crystal	space group	functional	remark	result
EuTl2	P63/mmc	r²SCAN	-	net magnetic moment 0.00 μB per formula unit
MnCo3B4O12	R-3	r²SCAN	another spin order may be lower	total magnetic moment 10.0 μB per formula unit
LaCoBC	P4/nmm	GGA-PBEsol	-	total spin moment 0.46 μB per formula unit
LaNi2Zn3	P6/mmm	GGA-PBE	-	magnetic moment per formula unit 0.00 μB
Mo3Mn	Cmmm	vdW-DF-cx	other calculations of this phase find no net moment	total spin moment 1.59 μB/formula unit
Al2Ti3Si2O13	P31m	r²SCAN	-	total magnetic moment 0.00 μB/formula unit
inverse spinel nickel aluminum oxide	Imma	r2SCAN+U	-	magnetic moment per formula unit 0.00 μB
CuSiTe3	P-31m	rev-vdW-DF2	-	magnetic moment per formula unit 0.00 μB
NaSr2Ta3O9	P-3m1	r²SCAN	-	magnetic moment per formula unit 0.00 μB
NiAg7O2	R-3m	r²SCAN	-	net moment per formula unit 0.76 μB
BeAl2SiS6	Cmc21	HSE06+D3	-	magnetic moment 0.00 μB/formula unit
CaMgMn2Si2	P4mm	r²SCAN	-	magnetic moment 0.00 μB/formula unit
VBO4	I41/amd	r²SCAN	-	net moment per formula unit 0.00 μB
wurtzite AlAs	P63mc	r²SCAN	-	magnetic moment 0.00 μB per formula unit
rubidium hexafluororuthenate(V)	R-3m	RS-DDH	other calculations of this phase find no net moment	net magnetic moment per formula unit 3.00 μB
C2N2S2ClF3	P-1	r2SCAN+D4	-	total magnetic moment per formula unit 0.00 μB